DFT results

cubic rubidium sodium rhodium fluoride (Rb2NaRhF6) (space group Fm-3m) by B1WC -> calculated band-gap energy 4.04 eV
orthorhombic La6Au5Sn intermetallic (space group Cmmm) by r2SCAN meta-GGA -> formation energy per atom -0.83 eV per atom
rhombohedral GdSiTe3 (space group R-3) by r2SCAN+rVV10 -> zz component of the Gd electric-field-gradient tensor in its principal axis system -3.09 ×10²¹ V/m², asymmetry parameter η of the Gd EFG tensor 0.01, size of the Gd NMR quadrupolar coupling CQ 94.9 MHz, highest NQR transition frequency for Gd 47.5 MHz, zz component of the Si electric-field-gradient tensor in its principal axis system -2.88 ×10²¹ V/m², asymmetry parameter η of the Si EFG tensor 0.00
monoclinic Zn4S2SeTe (space group Pm), -0.8% (001) biaxial strain by r2SCAN meta-GGA -> me* 0.18 m₀
Ti3VMo (space group C2/m) by r2SCAN meta-GGA -> zz component of the V electric-field-gradient tensor in its principal axis system 1.08 ×10²¹ V/m², asymmetry parameter η of the V EFG tensor 0.23, size of the V NMR quadrupolar coupling CQ 1.36 MHz, highest NQR transition frequency for V 0.289 MHz, zz component of the Mo electric-field-gradient tensor in its principal axis system -6.10 ×10²¹ V/m², asymmetry parameter η of the Mo EFG tensor 0.57
rhombohedral GeAs2Se4 (space group R-3m), (10-14) slab, Se-terminated, with As beneath, from the bulk band edges by HSE06 hybrid DFT -> surface electron affinity (EA) 4.26 eV
monoclinic Ta2Nb3Ru2 intermetallic (space group C2/m) by r2SCAN meta-GGA -> Drude plasma frequency 4.65 eV, rms Fermi velocity ⟨v_F²⟩^(1/2) 5.25 ×10⁵ m/s, ρ0λ product 13.1 ×10⁻¹⁶ Ω m², ωp,min 4.36 eV, maximum plasma frequency 4.81 eV, resistivity–mean free path product along the best axis 12.2 ×10⁻¹⁶ Ω m²
hexagonal Mo2WSe4Te2 (space group P-6m2) by HSE12 -> calculated minimum vertical band gap 0.947 eV
monoclinic indium tantalum oxide (InTaO4) (space group C2/m), for T = 600 K by r2SCAN meta-GGA -> frequency at 50% cumulative lattice thermal conductivity for 100 nm grains 74 1/cm, frequency at 90% cumulative lattice thermal conductivity for 100 nm grains 382 1/cm
monoclinic Ca2Ir2Sn intermetallic (space group C2/c) by r2SCAN meta-GGA (remark: metallic, and in good metals electrons carry most of the heat) -> ratio of bulk modulus to shear modulus 2.28, longitudinal wave velocity 4.02 km s⁻¹, S-wave velocity VS 2.11 km s⁻¹, vm 2.36 km s⁻¹, Debye temperature TD 250 K, minimum lattice thermal conductivity 0.58 W m⁻¹ K⁻¹
orthorhombic Y2NiZn5 intermetallic (space group Cmcm) by r2SCAN meta-GGA -> energy width ΔE of the hyperbolic window 0.00 eV, mean imaginary dielectric constant ε₂ due to interband transitions at wavelengths of 800 to 2500 nm 58
hexagonal VTaGeC (space group P-6m2) by r2SCAN meta-GGA -> size of the V NMR quadrupolar coupling CQ 0.579 MHz, highest NQR transition frequency for V 0.124 MHz, zz component of the C electric-field-gradient tensor in its principal axis system 0.14 ×10²¹ V/m², asymmetry parameter η of the C EFG tensor 0.00